Simulation summary

## tetragonal Mn3 Pt12 W1 (space group P4/mmm)
r2SCAN results
states at Fermi level with spin-orbit coupling: 0.68 per eV per atom
cohesive energy with spin-orbit coupling: 5.37 eV/atom

## orthorhombic Al2 C3 Th2 (space group Pnnm)
r2SCAN results
states at Fermi level with spin-orbit coupling: 0.06 per eV per atom

## tetragonal Si1 Ta3 (space group I-4)
r2SCAN results
states at Fermi level with spin-orbit coupling: 0.52 per eV per atom
cohesive energy with spin-orbit coupling: 7.27 eV/atom

## tetragonal Cr1 Ru4 Ta5 (space group P4/mmm)
r2SCAN results
states at Fermi level with spin-orbit coupling: 0.42 per eV per atom
cohesive energy with spin-orbit coupling: 6.88 eV/atom

## tetragonal Ag1 Au7 Zn2 (space group I4/mmm)
r2SCAN results
states at Fermi level with spin-orbit coupling: 0.26 per eV per atom

## trigonal Nb3 Se4 Te2 (space group P3m1)
r²SCAN+rVV10 results
states at Fermi level with spin-orbit coupling: 0.45 per eV per atom

## cubic Ba4 La1 O12 Ta3 (space group Im-3m)
r2SCAN results
states at Fermi level with spin-orbit coupling: 0.27 per eV per atom

## D019 Mg3Sn
r2SCAN results
states at Fermi level with spin-orbit coupling: 0.45 per eV per atom

## UPd5Al2 (space group I4/mmm)
r2SCAN results
states at Fermi level with spin-orbit coupling: 0.61 per eV per atom

## hexagonal Hf3 Mn1 Sn2 Zr3 (space group P-62m)
r2SCAN results
states at Fermi level with spin-orbit coupling: 0.81 per eV per atom

## tetragonal Al4 Ca2 Cu1 Pt3 (space group P-4m2)
r2SCAN results
states at Fermi level with spin-orbit coupling: 0.47 per eV per atom
cohesive energy with spin-orbit coupling: 4.69 eV/atom

## Th2Al7 (space group Pbam)
r2SCAN results
states at Fermi level with spin-orbit coupling: 0.38 per eV per atom